First-principles data

We ran DFT (r2SCAN) on HAsO2 [Cmm2] and found that its unit cell volume is 203.2 Å³, its number of atoms in the cell is 16 and its volume per atom is 12.70 Å³.

We ran r²SCAN+D3(BJ) on MgSn5O6 [P4mm, No. 99] and found that its unit cell volume is 207.5 Å³, its number of atoms in the cell is 12 and its volume per atom is 17.29 Å³.

We ran DFT (LDA) on Sc3GaO6 [R3, No. 146] and found that its unit cell volume (hexagonal axes) is 323.6 Å³ and its number of atoms in the cell is 30.

When Ag2ZnSnTe4 [I-42m] is calculated with r²SCAN+D3(BJ)-ATM, the unit cell volume is 507.4 Å³ and the number of atoms in the cell is 16.

When SrPb2Hf3O9 [Cmmm] is calculated with hybrid DFT (HSE06), the unit cell volume is 416.7 Å³, the number of atoms in the cell is 30 and the volume per atom is 13.89 Å³.

We ran r²SCAN+SOC on BaY2Ag3 [P4/mmm] and found that its unit cell volume is 159.7 Å³, its number of formula units Z is 1 and its volume per atom is 26.62 Å³.

We ran AM05 on VFeCoSn [F-43m, No. 216] and found that its unit cell volume (16 atoms) is 206.9 Å³.

When perovskite CdTiO3 [Pnma, No. 62] is calculated with r²SCAN+SOC, the unit cell volume is 219.5 Å³, the number of formula units Z is 4 and the volume per atom is 10.97 Å³.